r2SCAN, quasi-harmonic to first order run on La6Ni6P17 (#217) finished: mean linear thermal expansion at 300 K by r2SCAN = 8.4 10⁻⁶/K, mean linear thermal expansion from 300 to 1000 K by r2SCAN = 9.2 10⁻⁶/K, mean Grüneisen parameter at 300 K by r2SCAN = 1.311, thermal pressure coefficient at 300 K by r2SCAN = 2.62 MPa/K
r2SCAN+rVV10, quasi-harmonic to first order run on full-Heusler ScPd2Sn finished: mean linear thermal expansion at 300 K by r2SCAN = 15.4 10⁻⁶/K, mean linear thermal expansion from 300 to 1000 K by r2SCAN = 15.8 10⁻⁶/K, mean Grüneisen parameter at 300 K by r2SCAN = 2.78, thermal pressure coefficient at 300 K by r2SCAN = 6.48 MPa/K
r2SCAN, quasi-harmonic to first order run on CoNiSi (#62) finished: mean linear thermal expansion at 300 K by r2SCAN = 10.3 10⁻⁶/K, mean linear thermal expansion from 300 to 1000 K by r2SCAN = 11.2 10⁻⁶/K, mean Grüneisen parameter at 300 K by r2SCAN = 1.81, thermal pressure coefficient at 300 K by r2SCAN = 6.27 MPa/K